DFT results

Q: What does r2SCAN with HSE06 band edges give for a N substitutional on O in Li2ScIO6 (space group R3) (9b position, fractional coordinates 0.01, 0.38, 0.45)?
A: The no. of unpaired e⁻ (charge +1) is 2, the no. of unpaired e⁻ (charge 0) is 1 and the no. of unpaired e⁻ (charge -1) is 0.00.

Q: What does r2SCAN with HSE06 band edges give for a Sb substitutional on Ge in SrCu2GeSe4 (space group Ama2)?
A: The no. of unpaired e⁻ (charge +1) is 0.00, the no. of unpaired e⁻ (charge 0) is 1 and the no. of unpaired e⁻ (charge -1) is 0.00.

Q: What does r2SCAN with HSE06 band edges give for a vacant Mg site in Mg3Si6P8 (space group P4332) (8c site (0.49, 0.49, 0.49)) (remark: further charges may be stable)?
A: The no. of unpaired e⁻ (charge +1) is 1, the no. of unpaired e⁻ (charge 0) is 2, the no. of unpaired e⁻ (charge -1) is 1 and the no. of unpaired e⁻ (charge -2) is 0.00.

Task: estimate the r2SCAN with HSE06 band edges result for La on Ba's site in BaSrMgSi2O7 (space group P21) (remark: further charges may be stable).
Answer: no. of unpaired e⁻ (charge +1) 0.00 and no. of unpaired e⁻ (charge 0) 1